AgNiBr₄ (P2/m, no. 10) by r2SCAN+U+rVV10 → Drude plasma frequency 1.70 eV, root mean square (RMS) electron velocity on the Fermi surface 2.55 ×10⁵ m/s, ρ0 × λ 47.3 ×10⁻¹⁶ Ω m², smallest intraband plasma frequency 1.31 eV, largest principal value of ωp 2.14 eV, resistivity scaling figure of merit ρλ for the best axis 32.1 ×10⁻¹⁶ Ω m²
SiP, two-dimensional structure by vdW-DF3-opt2 → calculated E_gap 1.60 eV